Al2GaPt5 [Pbam, orthorhombic] by r2SCAN meta-GGA → hyperbolic bandwidth 0.00 eV, mean imaginary part of the interband dielectric function from 800 to 2500 nm 30
AuMg5 [Cmmm, orthorhombic] by r2SCAN meta-GGA → hyperbolic bandwidth 0.00 eV, mean imaginary part of the interband dielectric function from 800 to 2500 nm 50